DFT results

1. ordered In0.25Ga0.75S (No. 6): HSE06+BSE index of refraction at 589 nm (excitons included) 3.359
2. Cd1 O6 Sn1 Te1 (No. 149): HSE06+BSE index of refraction at 589 nm (excitons included) 2.010
3. cubic caesium tantalate: HSE06+BSE index of refraction at 589 nm (excitons included) 2.646
4. MgAl2SeS2Te (P1): HSE06+BSE index of refraction at 589 nm (excitons included) 2.537
5. Al1 Ba1 N3 Si1 (No. 4): G0W0+BSE index of refraction at 589 nm (excitons included) 2.316
6. Zn2P2O7 (P21/c): HSE06+BSE index of refraction at 589 nm (excitons included) 1.758
7. Ba1 Cl1 Lu1 O2 (No. 99), constrained to the BaLaO2Cl lattice: HSE06+BSE index of refraction at 589 nm (excitons included) 1.939
8. barium zirconium tin oxide Ba2ZrSnO6 (No. 225), P = 1.5 GPa: HSE06+BSE index of refraction at 589 nm (excitons included) 2.153
9. calcium zinc oxide CaZn2O3 (No. 157): HSE06+BSE index of refraction at 589 nm (excitons included) 2.141